First-principles data

When monoclinic C8H8CuN2O6 (#14) is calculated with DFT-HSE06, the computed minimum direct band gap is 4.77 eV.
When orthorhombic K2ZnCl4 (#62) is calculated with DFT-HSE06, the computed minimum direct band gap is 5.96 eV.
In the lab, HfSe3 (P21/m) shows an optical gap of 1.02 eV (ZrSe3 type, diffuse reflectance spectroscopy). When monoclinic HfSe3 (#11) is calculated with DFT-HSE06, the computed minimum direct band gap is 1.29 eV, the computed band gap with SOC is 0.81 eV and the computed minimum direct band gap with spin-orbit coupling is 1.22 eV.
When triclinic NiRe2O8·4H2O (#2) is calculated with r2SCAN+U+rVV10, the computed minimum direct band gap is 3.75 eV and the computed band gap with SOC is 3.56 eV.